{"formula": "MgAl", "sg": "Pm-3m", "xc": "DFT-r2SCAN", "unit-cell volume (2 atoms) [Å³]": 37.66}
{"formula": "In6Pd", "sg": "#123", "xc": "BEEF-vdW", "unit-cell volume [Å³]": 186.7, "number of formula units Z": 1}
{"formula": "Ba8Bi8CdIn8O48Sr7", "sg": "#1", "xc": "DFT-HSE06", "unit-cell volume (Z = 1) [Å³]": 1160}
{"formula": "CaMgAg", "sg": "Pnma", "xc": "DFT-r2SCAN", "unit-cell volume (12 atoms) [Å³]": 297.8}
{"formula": "Mn2RhAuSb2", "sg": "P-4m2", "xc": "BEEF-vdW", "unit-cell volume [Å³]": 126.3, "number of atoms in the cell": 6}
{"formula": "O4SiZr", "sg": "#5", "xc": "DFT-PBE", "unit-cell volume (Z = 4) [Å³]": 491.5, "volume per atom [Å³]": 20.48}
{"formula": "AuNaO2", "sg": "#12", "xc": "DFT-r2SCAN", "unit-cell volume [Å³]": 106.7, "number of formula units Z": 2, "volume per atom [Å³]": 13.34}
{"formula": "Ba3C8Sr", "sg": "#5", "xc": "DFT-PBEsol", "unit-cell volume [Å³]": 517.4, "number of formula units Z": 2}
{"formula": "Au3O", "sg": "#162", "xc": "DFT-PBEsol", "unit-cell volume [Å³]": 122.3, "number of atoms in the cell": 8}
{"formula": "Al2CrN3", "sg": "#12", "xc": "DFT-HSE06", "unit-cell volume [Å³]": 101.4, "number of formula units Z": 2}
{"formula": "L21 GaHfNi2", "xc": "DFT-r2SCAN", "unit-cell volume [Å³]": 218.6, "number of formula units Z": 4, "volume per atom [Å³]": 13.66}
{"formula": "Ho5Tl3", "sg": "#65", "xc": "DFT-r2SCAN", "unit-cell volume [Å³]": 448.6, "number of formula units Z": 2}
{"formula": "InB2N3", "sg": "Fmm2", "xc": "DFT (LDA)", "unit-cell volume [Å³]": 279.1, "number of formula units Z": 4}
{"formula": "NaScCuAgCl6", "sg": "R3", "xc": "HSEsol+SOC", "unit-cell volume (hexagonal axes) [Å³]": 681.1, "number of atoms in the cell": 30}
{"formula": "GeSi", "sg": "#6", "xc": "DFT-PBE", "unit-cell volume [Å³]": 176.5, "number of atoms in the cell": 8, "volume per atom [Å³]": 22.06}
{"formula": "GaAlPBi", "sg": "Pmm2", "xc": "rSCAN", "unit-cell volume [Å³]": 103.1, "number of atoms in the cell": 4}
{"formula": "GaBP2", "sg": "Ima2", "xc": "DFT-PBEsol", "unit-cell volume (32 atoms) [Å³]": 499.2, "volume per atom [Å³]": 15.60}
{"formula": "PtSiTi", "sg": "#216", "xc": "DFT-PBEsol", "unit-cell volume [Å³]": 199.1, "number of atoms in the cell": 12}
{"formula": "NaNi2Se2", "sg": "#139", "xc": "DFT-r2SCAN", "unit-cell volume [Å³]": 184.0, "number of atoms in the cell": 10, "volume per atom [Å³]": 18.40}
{"formula": "GeN4Sr4", "sg": "#15", "xc": "DFT-r2SCAN", "unit-cell volume [Å³]": 654.1, "number of formula units Z": 4}
{"formula": "SnPb2S2I2", "sg": "C2/m", "xc": "r²SCAN+SOC", "unit-cell volume [Å³]": 486.3, "number of atoms in the cell": 14}
{"formula": "CaEuIn", "sg": "Pnma", "xc": "DFT-r2SCAN", "unit-cell volume [Å³]": 397.4, "number of formula units Z": 4}
{"formula": "Sr2Zn4GeSi3", "sg": "P-4m2", "xc": "DFT-PBEsol", "unit-cell volume [Å³]": 189.4, "number of formula units Z": 1}
{"formula": "NbAl", "sg": "Cmmm", "xc": "DFT-PBEsol", "unit-cell volume [Å³]": 66.03, "number of formula units Z": 2}